{"compound": "Pb2SnS4", "space_group": "Cmmm", "method": "r²SCAN+rVV10", "energy above hull [meV/atom]": 73, "cohesive energy [eV/atom]": 3.69, "density [g/cm³]": 5.60, "formation energy with spin-orbit coupling [eV/atom]": -0.474}
{"compound": "MnFe2(PO4)2·2H2O", "space_group": "P-1", "method": "r²SCAN+U", "energy above hull [meV/atom]": 25, "density [g/cm³]": 3.69}
{"compound": "TlGdP2Se6", "space_group": "P2_1", "method": "r²SCAN+rVV10", "energy above hull [meV/atom]": 0.0, "cohesive energy [eV/atom]": 3.75, "density [g/cm³]": 5.72, "formation energy with spin-orbit coupling [eV/atom]": -0.743}
{"compound": "Rb2Co2PaO6", "space_group": "Cm", "method": "r²SCAN+U", "energy above hull [meV/atom]": 110, "density [g/cm³]": 5.29, "formation energy with spin-orbit coupling [eV/atom]": -2.199}
{"compound": "Cs2Pb3S4", "space_group": "C2/c", "method": "r²SCAN+rVV10", "energy above hull [meV/atom]": 64, "cohesive energy [eV/atom]": 3.41, "density [g/cm³]": 5.64, "formation energy with spin-orbit coupling [eV/atom]": -0.779}
{"compound": "Zn2SnSe4", "space_group": "I-42m", "method": "r²SCAN+rVV10", "energy above hull [meV/atom]": 25, "cohesive energy [eV/atom]": 3.16, "density [g/cm³]": 5.32, "formation energy with spin-orbit coupling [eV/atom]": -0.636}
{"compound": "Rb6H5I", "space_group": "C2/m", "method": "r²SCAN+rVV10", "energy above hull [meV/atom]": 44, "cohesive energy [eV/atom]": 1.98, "density [g/cm³]": 2.89, "formation energy with spin-orbit coupling [eV/atom]": -0.471}
{"compound": "Tl3Sc3TiSe8", "space_group": "R-3m", "method": "r²SCAN+rVV10", "energy above hull [meV/atom]": 21, "cohesive energy [eV/atom]": 4.49, "density [g/cm³]": 6.00, "formation energy with spin-orbit coupling [eV/atom]": -1.375}
{"compound": "C10H10CoI", "space_group": "Cmcm", "method": "r²SCAN+rVV10", "energy above hull [meV/atom]": 163, "cohesive energy [eV/atom]": 4.86, "density [g/cm³]": 2.22, "formation energy with spin-orbit coupling [eV/atom]": 0.000}
{"compound": "Ba2Pt(OH)8", "space_group": "Pbca", "method": "r²SCAN", "energy above hull [meV/atom]": 0.0, "cohesive energy [eV/atom]": 4.20, "density [g/cm³]": 5.18, "formation energy with spin-orbit coupling [eV/atom]": -1.513}
{"compound": "Tl2ThI2Br4", "space_group": "C2/m", "method": "r²SCAN+rVV10", "energy above hull [meV/atom]": 46, "cohesive energy [eV/atom]": 3.58, "density [g/cm³]": 5.89, "formation energy with spin-orbit coupling [eV/atom]": -1.331}
{"compound": "LiTa2SbO8", "space_group": "Cmmm", "method": "r²SCAN", "energy above hull [meV/atom]": 21, "cohesive energy [eV/atom]": 6.12, "density [g/cm³]": 7.56, "formation energy with spin-orbit coupling [eV/atom]": -2.551}
{"compound": "KGaPaBr6", "space_group": "P-31c", "method": "r²SCAN+rVV10", "energy above hull [meV/atom]": 53, "cohesive energy [eV/atom]": 3.69, "density [g/cm³]": 4.07, "formation energy with spin-orbit coupling [eV/atom]": -1.493}
{"compound": "Ba4PHS2", "space_group": "Imma", "method": "r²SCAN+rVV10", "energy above hull [meV/atom]": 70, "cohesive energy [eV/atom]": 4.30, "density [g/cm³]": 4.14}
{"compound": "ZnMoO4·H2O", "space_group": "C2/c", "method": "r²SCAN", "energy above hull [meV/atom]": 9, "cohesive energy [eV/atom]": 4.55, "density [g/cm³]": 3.75}
{"compound": "RbScSiSe4", "space_group": "P2_1/m", "method": "r²SCAN+rVV10", "energy above hull [meV/atom]": 30, "cohesive energy [eV/atom]": 4.25, "density [g/cm³]": 4.14}